Computed values

DFT-HSE06 gives the cesium cadmium tin iodide Cs₂CdSnI₆ in Fm3̄m, #225 a calculated Eg of 1.07 eV. DFT-HSE06 gives GaAl₃As₃P in Pmm2, #25 a calculated Eg of 1.99 eV. DFT-HSE06 gives the (001) face of Mg-La compound MgLa₂ in Cmcm, #63 (11.4 Å thick film) a calculated Eg of 0.00 eV. DFT-HSE06 predicts that Cu3NiTi8S16 in R3m has a calculated Eg of 0.00 eV. optB88-vdW predicts that In3B2AsSb4 in R3m has a calculated Eg of 0.00 eV. DFT-HSE06 gives the potassium calcium plutonium oxide KCa₂PuO₆ in R3, #146 a calculated Eg of 3.44 eV. DFT-HSE06 gives As3P in Pmm2 a calculated Eg of 0.00 eV. DFT-HSE06 predicts that the francium gold plutonium selenide FrAuPuSe₃ in Cmcm, #63 has a calculated Eg of 0.55 eV.